With PBEsol, we obtain for BaCo2Ge2 (space group I4/mmm, tetragonal) a unit cell volume of 188.0 Å³, a number of formula units Z of 2 and a volume per atom of 18.80 Å³.
With PBE+D3(BJ), we obtain for SbB3N4 (space group Imm2, orthorhombic) a conventional cell volume of 208.9 Å³ and a number of formula units Z of 2.
With PBE+D3(BJ), we obtain for RbAgI2 (space group P-3m1, trigonal) a unit cell volume (4 atoms) of 147.3 Å³.
With PBEsol, we obtain for Sc2In2Al3N7 (space group R3m) a unit cell volume (hexagonal axes, Z = 3) of 435.1 Å³.